Simulation summary

1. Mg5TiIr6 (space group Immm): r2SCAN elastic constant (C11) 304 GPa, elastic constant (C12) 125 GPa, elastic constant (C13) 88.0 GPa, elastic constant (C22) 256 GPa, elastic constant (C23) 124 GPa, elastic constant (C33) 305 GPa
2. Zr6MnTe2 (space group P-62m), (11-20) surface plane: r2SCAN surface energy 1.3 J/m²